AlNiBN (P4/nmm) | MACE-MPA-0 (machine-learned potential) | formation energy: -0.35 eV per atom
Co2O(SO4) (I41/amd) | r2SCAN+U+rVV10 | formation energy: -1.40 eV per atom
Os2SrP2 (#139) | DFT (r2SCAN) | formation energy: -0.76 eV per atom
Pd3Se2S4 (#15) | DFT (r2SCAN) | formation energy: -0.32 eV per atom
CGeSi (P3m1) | DFT (PBEsol) | formation energy: 0.32 eV per atom
L10 IrV | DFT (r2SCAN) | formation energy: -0.56 eV per atom
Mn2CuNaO6 (#193) | r2SCAN+rVV10 | formation energy: -1.72 eV per atom
SnCdAu (#216) | DFT (r2SCAN) | formation energy: -0.20 eV per atom
HgBa2Te3 (#63) | r2SCAN+rVV10 | formation energy: -1.45 eV per atom
BaSbCl (#62) | DFT (PBE) | formation energy: -1.69 eV per atom
Bi2Pd (#139) | DFT (r2SCAN) | formation energy: -0.15 eV per atom
CdHgRh (#47) | DFT (r2SCAN) | formation energy: -0.14 eV per atom
LiAlC (R-3m) | DFT (r2SCAN) | formation energy: -0.23 eV per atom
CoICl (Cc) | r2SCAN+U | formation energy: -0.66 eV per atom
AuSnSb (R3m) | DFT (r2SCAN) | formation energy: -0.07 eV per atom
AlRu2Mg2 (#139) | DFT (PBEsol) | formation energy: -0.16 eV per atom
NaPd4P2 (R-3m) | r2SCAN+rVV10 | formation energy: -0.41 eV per atom
Ca3Ge2O4Te3 (#160) | r2SCAN+rVV10 | formation energy: -1.94 eV per atom
SbNbC2 (#186) | PBE+D3(BJ) | formation energy: 0.73 eV per atom
AlMo2Nb (#123) | SevenNet-0 (machine-learned potential) (remark: doubtful: it relaxed to a cell whose proportions differ from the given one's by over 8%) | formation energy: -0.21 eV per atom
ThCBr (#12) | r2SCAN+rVV10 | formation energy: -1.25 eV per atom
RuP3 (#15) | hybrid DFT (HSE06) | formation energy: -0.65 eV per atom
NbRuH6 (Fm-3m) | DFT (PBE) | formation energy: 0.49 eV per atom
TaO(PO4) (P4/n) | DFT (r2SCAN) | formation energy: -2.79 eV per atom